Calculations on CoPd5 (space group P-6m2, #187) (under biaxial strain of +0.8% in the (0001) plane) with MVS yield a mean density of states in a window of roughly ±0.2 eV centred on EF of 1.130 states/eV per atom, a spin polarisation in the vicinity of the Fermi level of -72.17 % and a largest local spin magnetic moment μ_spin of 2.252 Bohr magnetons. With r2SCAN, we obtain for ScRuZn2 (space group Fm-3m, #225) a total magnetic moment per atom of 0.00 Bohr magnetons per atom.